First-principles data

At the MACE-MPA-0 (machine-learned potential) level, monoclinic La2YO3 (lanthanum yttrium oxide) (space group No. 12) shows a unit cell volume (12 atoms) of 190.3 Å³ and a volume per atom of 15.86 Å³.

According to r2SCAN meta-GGA, monoclinic dibarium magnesium disilicate has a unit cell volume of 716.2 Å³, a number of formula units Z of 4 and a volume per atom of 14.92 Å³.

At the rev-vdW-DF2 level, rhombohedral Ag2WBr6 (silver tungsten bromide) (space group No. 148) shows a unit cell volume (hexagonal axes, 27 atoms) of 728.1 Å³.

According to DFT (PBE), hexagonal HfMo2N3 (hafnium molybdenum nitride) (space group No. 187) has a unit cell volume of 128.4 Å³ and a number of formula units Z of 2.

According to DFT (PBEsol), monoclinic LaAuAl intermetallic (space group No. 12) has a unit cell volume (Z = 4) of 292.0 Å³.

At the DFT (PBEsol) level, Pb2Ti4O9F2 (space group C2/m) shows a unit cell volume of 419.5 Å³ and a number of atoms in the cell of 34.

According to CHGNet 0.3.0 (machine-learned potential), cubic zinc telluride (space group No. 216) has a unit cell volume (Z = 4) of 237.4 Å³.

At the optPBE-vdW level, monoclinic Zr3SnO8 (zirconium tin oxide) (space group No. 8) shows a unit cell volume of 361.9 Å³ and a number of formula units Z of 2.

According to r2SCAN meta-GGA, ThCr2Si2-type LaCo2P2 has a unit cell volume of 159.5 Å³ and a number of atoms in the cell of 10.

At the PET-OMat-S (machine-learned potential) level, monoclinic Mn2Al5Cd7 intermetallic (space group No. 5) shows a unit cell volume (Z = 2) of 532.6 Å³.

According to r2SCAN+rVV10, LiTaO2F2 (space group P4/nmm) has a unit cell volume of 131.3 Å³ and a number of atoms in the cell of 12.

According to PET-OMAD-S (machine-learned potential), tetragonal Mg3Cu2Sn intermetallic (space group No. 123) has a unit cell volume (6 atoms) of 106.7 Å³.

According to r2SCAN meta-GGA, orthorhombic MgAlIrS4 (magnesium aluminum iridium sulfide) (space group No. 74) has a unit cell volume (Z = 4) of 513.0 Å³.

According to DFT (PBEsol), monoclinic Ag2InAlS2Se2 (space group No. 5) has a unit cell volume of 381.1 Å³, a number of atoms in the cell of 16 and a volume per atom of 23.82 Å³.

At the optB88-vdW level, tetragonal CuZn2AlS4 (copper zinc aluminum sulfide) (space group No. 121) shows a unit cell volume of 312.7 Å³ and a number of atoms in the cell of 16.

At the DFT (PBEsol) level, monoclinic Cu2HgSnSSe3 (space group No. 8) shows a unit cell volume of 372.2 Å³ and a number of atoms in the cell of 16.

According to PET-MAD-S 1.6 (machine-learned potential), spinel cadmium indium oxide (space group No. 227) has a unit cell volume of 776.9 Å³ and a number of formula units Z of 8.

According to PET-OMat-S (machine-learned potential), CsCl-type thallous iodide (space group No. 221) has a unit cell volume (2 atoms) of 78.76 Å³.

At the r2SCAN+rVV10 level, orthorhombic SrInI3 (strontium indium iodide) (space group No. 63) shows a unit cell volume (Z = 4) of 841.2 Å³.

According to DFT (PBEsol), pyrite-type palladium diarsenide has a unit cell volume of 214.9 Å³ and a number of formula units Z of 4.

At the DFT (PBEsol) level, orthorhombic YSc3O6 (yttrium scandium oxide) (space group No. 31) shows a unit cell volume (20 atoms) of 216.4 Å³.

At the PET-OMat-S (machine-learned potential) level, tetragonal Ce2Cu2In intermetallic (space group No. 127) shows a unit cell volume of 225.5 Å³ and a number of atoms in the cell of 10.

According to DFT (PBEsol), monoclinic RbLiCuP (rubidium lithium copper phosphide) (space group No. 11) has a unit cell volume of 187.3 Å³, a number of atoms in the cell of 8 and a volume per atom of 23.41 Å³.

At the DFT (PBEsol) level, monoclinic Mn3Pd2PtNi6 intermetallic (space group No. 12) shows a unit cell volume of 288.8 Å³ and a number of atoms in the cell of 24.